Calculated properties

GGA-PBEsol predicts that Co4Pt3 [I4/mmm, tetragonal] has a unit cell volume of 176.0 Å³ and a number of atoms in the cell of 14.
HSE gives Cu2Zn5BeAl2Se4S6 [C2, monoclinic] a conventional cell volume (40 atoms) of 800.8 Å³.
r²SCAN gives TiC4 [R-3m, rhombohedral] a unit cell volume (hexagonal axes) of 107.9 Å³ and a number of formula units Z of 3.
GGA-PBE gives rhombohedral GaLaO3 [R-3c] a volume of the conventional unit cell (hexagonal axes) of 365.7 Å³ and a number of atoms in the cell of 30.
GFN1-xTB (tight binding) gives InGa2N3 [Cm, monoclinic] a unit-cell volume (Z = 4) of 342.0 Å³.
rev-vdW-DF2 gives SnTe2 [P-3m1] a unit-cell volume of 93.87 Å³, a number of atoms in the cell of 3 and a volume per atom of 31.29 Å³.
r2SCAN+rVV10 predicts that Cs2Pb5B4Se12 [P1, triclinic] has a cell volume V of 707.5 Å³ and a number of atoms in the cell of 23.
DFT-LDA gives cubic CdS [F-43m, cubic] a unit cell volume of 191.8 Å³ and a number of atoms in the cell of 8.
r²SCAN predicts that Pd8Cu2Ag [C2/m, monoclinic] has a volume of the unit cell of 320.1 Å³ and a number of formula units Z of 2.
r2SCAN+U predicts that PbMn2SnO8 [Cmmm, orthorhombic] has a conventional cell volume (24 atoms) of 267.4 Å³.
r²SCAN predicts that RhVO4 [Cmcm, orthorhombic] has a unit cell volume (Z = 4) of 288.2 Å³.
GGA-PBE gives In2Ga2SbP3 [Cmm2, orthorhombic] a unit cell volume of 412.6 Å³ and a number of formula units Z of 2.
GGA-PBEsol gives fluorite-type SnO2 (remark: doubtful) a unit-cell volume of 132.0 Å³ and a number of formula units Z of 4.
GGA-PBEsol predicts that bcc Ni has a volume of the unit cell of 20.90 Å³ and a number of atoms in the cell of 2.
rVV10 predicts that C10H12As2O4 [P-1, triclinic] has a volume of the unit cell (Z = 1) of 300.2 Å³.
MACE-MPA-0+D3(BJ) (machine-learned potential) gives In2AlN3 [I-4m2, tetragonal] a volume of the conventional unit cell of 163.8 Å³ and a number of formula units Z of 2.
r²SCAN gives β-MoGe2 a cell volume V of 90.30 Å³ and a number of formula units Z of 2.
r2SCAN+U+rVV10 gives Pb2MnNbO6 [P1] a cell volume (10 atoms) of 127.3 Å³.
PBE+D3(BJ) gives Hf3SnS8 [P2/m] a unit cell volume (Z = 1) of 263.1 Å³.
GGA-PBE predicts that Hf4V2O11 [C2/m, monoclinic] has a unit cell volume (34 atoms) of 452.2 Å³.
GGA-PBEsol gives RbScTi2O6 [I-42m, tetragonal] a volume of the unit cell of 223.9 Å³ and a number of atoms in the cell of 20.
r²SCAN gives Ta4Cr3WN4 [I4mm, tetragonal] a unit cell volume (24 atoms) of 273.2 Å³ and a volume per atom of 11.38 Å³.
r²SCAN gives Fe2SnGe [P2_1, monoclinic] a cell volume of 122.9 Å³ and a number of formula units Z of 2.
r2SCAN+rVV10 gives K3AgPu2Se6 [C2/m, monoclinic] a unit-cell volume of 682.1 Å³ and a number of atoms in the cell of 24.
GGA-PBEsol predicts that C40 CrSi2 has a unit cell volume (Z = 3) of 104.3 Å³.
SevenNet-0 (machine-learned potential) predicts that MoRh6Ga [P4/mmm, tetragonal] has a cell volume V (Z = 1) of 116.1 Å³.
PET-OMat-S (machine-learned potential) gives Pd2Pt4Ge3 [Amm2, orthorhombic] a conventional cell volume (18 atoms) of 284.5 Å³ and a volume per atom of 15.81 Å³.
r²SCAN gives ErPdGa [Pnma, orthorhombic] a unit cell volume of 227.9 Å³ and a number of formula units Z of 4.
r2SCAN+rVV10 predicts that B1 GeC has a volume of the conventional unit cell of 82.05 Å³, a number of atoms in the cell of 8 and a volume per atom of 10.26 Å³.
r²SCAN gives KAcCu2H6 [C2/c, monoclinic] a conventional cell volume (40 atoms) of 587.6 Å³.
r2SCAN+rVV10 gives BeCP2 [I-42d] a volume of the unit cell (16 atoms) of 193.8 Å³.
r2SCAN+rVV10 predicts that AlNbF8 [Amm2, orthorhombic] has a unit cell volume (Z = 2) of 254.0 Å³.